Computed values

## Bi₄Ge₃O₁₂(110)/ZnTiO₃(101̄4)
r2SCAN+rVV10 results
shortest nearest-neighbor distance across the interface: 1.77 Å

## Na2PdH2 (space group I4/mmm)
HSE06 + spin-orbit coupling results
undoped a-axis Seebeck coefficient at room temperature: -30 μV/K
undoped a-axis Seebeck coefficient at 600 K: -48 μV/K
undoped a-axis Seebeck coefficient at 900 K: -57 μV/K
Sc (undoped, 300 K): -63 μV/K
Sc (undoped, 600 K): -102 μV/K
Sc (undoped, 900 K): -122 μV/K

## Mg(101̄1)/HoN(100)
r2SCAN+rVV10 results
shortest nearest-neighbor distance across the interface: 2.14 Å
interface dipole Δ: 1.12 eV

## BiF₃ (bismuth fluoride) (space group Cmcm, no. 63)
r2SCAN results
calculated Eg: 5.49 eV

## saltonseaite (K₃NaMnCl₆)
r2SCAN+U+rVV10 results
average self-force constant of K: 32 N/m
average self-force constant of Na: 36 N/m
average self-force constant of Mn: 93 N/m
average self-force constant of Cl: 50 N/m

## CaRh₄Ge₂ (space group P4₂/mnm, no. 136)
r2SCAN results
electric field gradient Vzz at Ca: -1.71 ×10²¹ V/m²
asymmetry parameter of the electric field gradient at Ca: 0.57
Ca quadrupolar coupling magnitude: 1.69 MHz
highest pure quadrupole resonance frequency of calcium: 0.349 MHz
electric field gradient Vzz at Rh: -5.73 ×10²¹ V/m²
asymmetry parameter of the electric field gradient at Rh: 0.11

## Sr₃Pd₄Zn₂ (space group C2/m, no. 12)
r2SCAN results
bulk resistivity times mean free path along the axis where the product is largest: 26.4 ×10⁻¹⁶ Ω m²

## RbVCl3 (space group P63/mmc)
r2SCAN+U+rVV10 results
energy above the convex hull: 0.0 meV per atom
ρ: 3.20 g/cc